Calculated properties

1. cubic dimagnesium silicide, +2% biaxial strain in the (111) plane, other dimensions held: PBEsol strain energy E_s 7.183 meV/atom, average in-plane normal stress (+ tensile, − compressive) 2.616 GPa